Calculated properties

* monoclinic aluminium orthoborate (AlBO<sub>3</sub>) in C2/c, (100) surface: band alignment in G0W0 (on r2SCAN's bands) IP (G0W0, most stable surface) 8.88 eV, E<sub>vac</sub> − E<sub>CBM</sub> (G0W0, most stable face) -1.34 eV
* Y2ZrO5 in C2/c, (310) surface: G₀W₀@r2SCAN, with the vacuum from r2SCAN IP (G0W0, most stable surface) 7.77 eV, E<sub>vac</sub> − E<sub>CBM</sub> (G0W0, most stable face) 2.39 eV
* orthorhombic strontium dioxide (SrO<sub>2</sub>) in Pnma, (201) surface: band alignment in G0W0 (on r2SCAN's bands) IP (G0W0, most stable surface) 5.55 eV, surface electron affinity χ at the G_0W_0 level -0.31 eV
* (100)-oriented double perovskite Ba<sub>2</sub>HoSbO<sub>6</sub> surface: band alignment in G0W0 (on r2SCAN's bands) (remark: 4f levels left out) IP (G0W0, most stable surface) 6.34 eV, E<sub>vac</sub> − E<sub>CBM</sub> (G0W0, most stable face) -0.04 eV